First-principles data

According to r2SCAN, Y3Cu5Al6 (Pmmn) has a states at the Fermi level per eV per atom of its element (Y 4d) of 0.70, a states at the Fermi level per eV per atom of its element (Cu 3d) of 0.099 and a states at the Fermi level per eV per atom of its element (Al 3p) of 0.28.
At the r2SCAN level, Nb2V4C3S3 (C2/c) shows a states at the Fermi level per eV per atom of its element (Nb 4d) of 0.54, a states at the Fermi level per eV per atom of its element (V 3d) of 0.95, a states at the Fermi level per eV per atom of its element (C 2p) of 0.055 and a states at the Fermi level per eV per atom of its element (S 3p) of 0.085.
At the r2SCAN level, AgCs3F7 (No. 127) shows a states at the Fermi level per eV per atom of its element (Ag 4d) of 1.07 and a states at the Fermi level per eV per atom of its element (F 2p) of 0.59.
According to r2SCAN, Al3RuY10 (No. 194) has a states at the Fermi level per eV per atom of its element (Y 4d) of 0.80, a states at the Fermi level per eV per atom of its element (Ru 4d) of 0.17 and a states at the Fermi level per eV per atom of its element (Al 3p) of 0.36.
At the r2SCAN level, SnAg2CaSe4 (No. 74) shows a states at the Fermi level per eV per atom of its element (Ag 4d) of 0.31, a states at the Fermi level per eV per atom of its element (Ca 3d) of 0.13, a states at the Fermi level per eV per atom of its element (Sn 5s) of 0.11, a states at the Fermi level per eV per atom of its element (Sn 5p) of 0.028 and a states at the Fermi level per eV per atom of its element (Se 4p) of 0.55.
According to r2SCAN, Al3Ni6V (No. 11) has a states at the Fermi level per eV per atom of its element (V 3d) of 1.11, a states at the Fermi level per eV per atom of its element (Ni 3d) of 0.55 and a states at the Fermi level per eV per atom of its element (Al 3p) of 0.25.
According to r2SCAN, Au4Sc (No. 87) has a states at the Fermi level per eV per atom of its element (Sc 3d) of 0.62 and a states at the Fermi level per eV per atom of its element (Au 5d) of 0.048.
At the r2SCAN level, Zn17HfMg (No. 160) shows a states at the Fermi level per eV per atom of its element (Hf 5d) of 0.71 and a states at the Fermi level per eV per atom of its element (Zn 3d) of 0.006.
According to r2SCAN, Rh5Co4 (No. 139) has a states at the Fermi level per eV per atom of its element (Co 3d) of 0.72 and a states at the Fermi level per eV per atom of its element (Rh 4d) of 0.74.
At the r2SCAN+rVV10 level, Tl2Cs3Br5Cl2 (No. 139) shows a states at the Fermi level per eV per atom of its element (Tl 6s) of 0.39, a states at the Fermi level per eV per atom of its element (Tl 6p) of 0.055, a states at the Fermi level per eV per atom of its element (Br 4p) of 0.17 and a states at the Fermi level per eV per atom of its element (Cl 3p) of 0.10.
According to r2SCAN, Pd2NiCoAs2 (No. 72) has a states at the Fermi level per eV per atom of its element (Co 3d) of 0.70, a states at the Fermi level per eV per atom of its element (Ni 3d) of 0.43, a states at the Fermi level per eV per atom of its element (Pd 4d) of 0.22, a states at the Fermi level per eV per atom of its element (As 4s) of 0.056 and a states at the Fermi level per eV per atom of its element (As 4p) of 0.30.
According to r2SCAN, Al3Ca4Si (No. 25) has a states at the Fermi level per eV per atom of its element (Ca 3d) of 0.46, a states at the Fermi level per eV per atom of its element (Al 3p) of 0.86 and a states at the Fermi level per eV per atom of its element (Si 3p) of 0.32.
According to r2SCAN, Ca2Rh3AlSi4 (P-4m2) has a states at the Fermi level per eV per atom of its element (Ca 3d) of 0.37, a states at the Fermi level per eV per atom of its element (Rh 4d) of 0.59, a states at the Fermi level per eV per atom of its element (Al 3p) of 0.18 and a states at the Fermi level per eV per atom of its element (Si 3p) of 0.46.
According to r2SCAN, Pd12MnSc3 (No. 123) has a states at the Fermi level per eV per atom of its element (Sc 3d) of 0.44, a states at the Fermi level per eV per atom of its element (Mn 3d) of 0.30 and a states at the Fermi level per eV per atom of its element (Pd 4d) of 0.60.
According to r2SCAN, IrTi2 (No. 63) has a states at the Fermi level per eV per atom of its element (Ti 3d) of 0.70 and a states at the Fermi level per eV per atom of its element (Ir 5d) of 0.16.
At the r2SCAN level, Mg2Sc6C (No. 225) shows a states at the Fermi level per eV per atom of its element (Sc 3d) of 1.19 and a states at the Fermi level per eV per atom of its element (C 2p) of 0.012.
At the r2SCAN level, Cu3Pt7 (No. 12) shows a states at the Fermi level per eV per atom of its element (Pt 5d) of 0.77 and a states at the Fermi level per eV per atom of its element (Cu 3d) of 0.30.
According to r2SCAN, Bi2IrO6 (Pc) has a states at the Fermi level per eV per atom of its element (Bi 6s) of 0.015, a states at the Fermi level per eV per atom of its element (Bi 6p) of 0.007, a states at the Fermi level per eV per atom of its element (Ir 5d) of 0.24 and a states at the Fermi level per eV per atom of its element (O 2p) of 0.061.
At the r2SCAN level, Ir2CoSc3 (No. 65) shows a states at the Fermi level per eV per atom of its element (Sc 3d) of 0.16, a states at the Fermi level per eV per atom of its element (Co 3d) of 0.096 and a states at the Fermi level per eV per atom of its element (Ir 5d) of 0.11.
At the r2SCAN level, Al4IrNiSr2 (No. 38) shows a states at the Fermi level per eV per atom of its element (Sr 4d) of 0.48, a states at the Fermi level per eV per atom of its element (Ni 3d) of 0.36, a states at the Fermi level per eV per atom of its element (Ir 5d) of 0.43 and a states at the Fermi level per eV per atom of its element (Al 3p) of 0.40.
At the r2SCAN level, MgPd12Al3 (P4/mmm) shows a states at the Fermi level per eV per atom of its element (Pd 4d) of 0.82 and a states at the Fermi level per eV per atom of its element (Al 3p) of 0.13.
At the r2SCAN level, CaZn5Ga7 (Imm2) shows a states at the Fermi level per eV per atom of its element (Ca 3d) of 0.24, a states at the Fermi level per eV per atom of its element (Zn 3d) of 0.012, a states at the Fermi level per eV per atom of its element (Ga 4s) of 0.13 and a states at the Fermi level per eV per atom of its element (Ga 4p) of 0.25.
At the r2SCAN level, Ga2In3Y2 (No. 65) shows a states at the Fermi level per eV per atom of its element (Y 4d) of 0.97, a states at the Fermi level per eV per atom of its element (In 5s) of 0.056, a states at the Fermi level per eV per atom of its element (In 5p) of 0.29, a states at the Fermi level per eV per atom of its element (Ga 4s) of 0.025 and a states at the Fermi level per eV per atom of its element (Ga 4p) of 0.17.
According to r2SCAN, Rh9HfSc2 (No. 123) has a states at the Fermi level per eV per atom of its element (Sc 3d) of 0.50, a states at the Fermi level per eV per atom of its element (Hf 5d) of 0.50 and a states at the Fermi level per eV per atom of its element (Rh 4d) of 0.84.